First-principles data

[r²SCAN] HfNb5Mn4Ru2 [No. 107], close pair: shortest Hf–Hf distance = 3.067 Å